In1 Ni8 Zr3 (R3m) by r2SCAN -> bare plasma frequency ω_pl 2.57 eV, rms band velocity at the Fermi level 2.25 ×10⁵ m/s, electrical resistivity times electron MFP 17.8 ×10⁻¹⁶ Ω m², plasma frequency along the direction where it is lowest 2.52 eV, maximum Drude plasma frequency 2.59 eV, ρλ product along the best axis 17.4 ×10⁻¹⁶ Ω m²
Al1 Ga2 Pt5 (Pbam) by r2SCAN -> bare plasma frequency ω_pl 3.80 eV, rms band velocity at the Fermi level 5.47 ×10⁵ m/s, electrical resistivity times electron MFP 20.2 ×10⁻¹⁶ Ω m², plasma frequency along the direction where it is lowest 3.32 eV, maximum Drude plasma frequency 4.53 eV, ρλ product along the best axis 15.6 ×10⁻¹⁶ Ω m²